With optB88-vdW, we obtain for C6Br6 (P21/c) an average electron effective mass of 0.64 m0. With r²SCAN, we obtain for CrRaN3 (No. 11) a V/N of 15.8 Å³/atom. Calculations on n-type carriers in Cs2GeSe4 (No. 12) with r2SCAN + SOC yield a Seebeck coefficient S at T = 900 K and doping concentration 1e+18 cm⁻³ of -697 μV K⁻¹, a Seebeck coefficient S at T = 900 K and doping concentration 1e+19 cm⁻³ of -498 μV K⁻¹, a Seebeck coefficient S at T = 900 K and doping concentration 1e+20 cm⁻³ of -300 μV K⁻¹ and a Seebeck coefficient S at T = 900 K and doping concentration 1e+21 cm⁻³ of -110 μV K⁻¹. Calculations on the cadmium vacancy (VCd) in CdMgTe2 (No. 31) (in the growth that favours it most) with r2SCAN+rVV10 with HSE06 band edges yield a defect formation energy with E_F halfway between the VBM and CBM of 1.25 eV.